Within r2SCAN, C3A (Ca₃Al₂O₆) (I4/mmm) is found to have a peak center of the strongest Raman line of 779 cm-1, a % of total integrated Raman intensity in the dominant peak of 39, an absolute Raman efficiency of the dominant peak of 33 ×10⁻⁹ per cm per sr, a Raman efficiency summed over all modes of 87 ×10⁻⁹ per cm per sr and an average electronic dielectric constant of 3.38.